Within r2SCAN+rVV10 with HSE06 band edges, I4/mmm Ba2SnO4(001) on Fm-3m NaBr(100) is found to have a valence band lineup (Ba2SnO4 measured from NaBr) of -0.0116 eV and a conduction band lineup (Ba2SnO4 measured from NaBr) of -0.927 eV. Within r2SCAN+rVV10 with HSE06 band edges, S_i in Zn5Te4S (Imm2, No. 44) (at the chemical potential limit most favorable to the defect) (remark: further charges may be stable) is found to have a midgap formation energy of 1.82 eV. Be2ZnCdS4 (Pm, No. 6) was studied in r2SCAN, where its mean radius of the first coordination shell around the sulfur site equals 2.268 Å. Y5MgGa4 (P4/mmm, No. 123) was studied in r2SCAN, where its volume-normalised absorption cross-section of a small spherical particle in water over 400–700 nm equals 14 μm²/μm³ and its volume-normalised absorption cross-section of a small spherical particle in water over 700–1350 nm equals 3.2 μm²/μm³. Within Boltzmann equation in r2SCAN, Lu2CrTh3O12 (P-42m, No. 111) is found to have an off-diagonal fraction κ_OD/κ_L at room temperature (BTE, r2SCAN) of 18.88 %, an average frequency-normalised phonon broadening at room temperature at the r2SCAN level of 2.9 % and a direction-averaged lattice contribution to the thermal conductivity at room temperature from Boltzmann transport theory at the r2SCAN level of 5.47 W m-1 K-1. Within r2SCAN, the (11-20) surface plane of La6Rh5 (P-31m, No. 162) is found to have a γ_surf of 0.96 J m-2. InV2O6 (P-1, No. 2) was studied in r2SCAN, where its asymptotic Curie temperature equals 48 K. Within r2SCAN+rVV10 with HSE06 band edges, Cl_S in I-Cu2WS4 is found to have a N_unpaired (q = +1) of 0.00, a N_unpaired (q = 0) of 1 and a N_unpaired (q = -1) of 0.00. Within r2SCAN+rVV10, the (0001) surface plane of Bi2TeS2 (R3m, No. 160) is found to have a γ_surf of 0.18 J m-2. Within r2SCAN+U, Ba3MnHf2O9 (P-3m1, No. 164) (at a temperature of 600 K) is found to have a phonon frequency at 50% of cumulative κ_lat (grain size 100 nm) of 82 cm⁻¹ and a phonon frequency at 90% of cumulative κ_lat (grain size 100 nm) of 318 cm⁻¹. Li19Sc4RhGe8 (F-43m, No. 216) (treated as non-magnetic) was studied in r2SCAN, where its shear modulus μ equals 33.3 GPa and its elastic modulus (E) equals 81.8 GPa. BaScPt2Zn (I-4m2) was studied in HSE06, where its computed energy gap equals 0.00 eV. Y4InN3 (P63/mmc, No. 194) was studied in r2SCAN, where its interband ε_2 averaged over 800–2500 nm equals 15. Holes in the valence band of Cu2MgTiSe4 (I-42m, No. 121) was studied in r2SCAN + spin-orbit coupling (remark: The undoped crystal's own electrons and holes change the coefficient by 10 μV/K or more up to 10¹⁸ per cm³ at 600 K and up to 10¹⁹ at 900 K, and the second set's often at heavier doping and lower temperature too. Those values hang on the gap, and on giving electrons and holes the same relaxation time. r2SCAN usually makes a gap too narrow. HSE06 gives these bands a gap of 1.71 eV), where its absolute Seebeck coefficient S(T = 300 K) at doping level N = 1e+18 cm⁻³ equals 688 μV K⁻¹, its absolute Seebeck coefficient S(T = 300 K) at doping level N = 1e+19 cm⁻³ equals 490 μV K⁻¹, its absolute Seebeck coefficient S(T = 300 K) at doping level N = 1e+20 cm⁻³ equals 300 μV K⁻¹ and its absolute Seebeck coefficient S(T = 300 K) at doping level N = 1e+21 cm⁻³ equals 133 μV K⁻¹. Sm4O4Se3 (Amm2, No. 38) (at a temperature of 600 K) was studied in r2SCAN, where its κ_L,a equals 2.9 W m-1 K-1, its b-direction phonon thermal conductivity k_ph equals 3.5 W m-1 K-1 and its κ_L,c equals 1.4 W m-1 K-1. GeB2O5 (P1) was studied in HSE06, where its volume per atom equals 15.9 A^3/atom. Within r2SCAN+U, RbFeBP2O8(OH) (P21/c) is found to have a splitting between the top valence band and the next same-spin band of 0.01 eV. brizziite (NaSbO3) (at a temperature of 600 K) was studied in r2SCAN, where its phonon frequency at 50% of cumulative κ_lat (grain size 100 nm) equals 82 cm⁻¹ and its phonon frequency at 90% of cumulative κ_lat (grain size 100 nm) equals 211 cm⁻¹. ScZrN2 (P4/mmm, No. 123) (-1% axial strain in the [110] direction) was studied in HSE06, where its volume per atom equals 11.5 A^3/atom. La5P4S (Immm, No. 71) was studied in r2SCAN+rVV10, where its 11 component of the elastic stiffness tensor in Voigt notation equals 141 GPa, its 12 component of the elastic stiffness tensor in Voigt notation equals 28.3 GPa, its 13 component of the elastic stiffness tensor in Voigt notation equals 70.9 GPa, its 22 component of the elastic stiffness tensor in Voigt notation equals 186 GPa, its 23 component of the elastic stiffness tensor in Voigt notation equals 28.3 GPa and its 33 component of the elastic stiffness tensor in Voigt notation equals 139 GPa. C3H10NO5P (P21/c, No. 14) was studied in r2SCAN+rVV10, where its computed energy gap equals 5.46 eV. Si (P42/mnm) was studied in AM05, where its optical transition energy (median) equals 3.751 eV and its ΔE (vs. P43212 phase) equals -11.24 meV/atom. Y7GeS5 (Cmcm, No. 63) was studied in r2SCAN, where its g(E_F) equals 0.48 per eV per atom. Within r2SCAN, amorphous Ni5W3B2 (remark: a learned potential made the glass; not converged) is found to have a Seebeck coefficient α (T = 300 K) of 1.4 μV K⁻¹.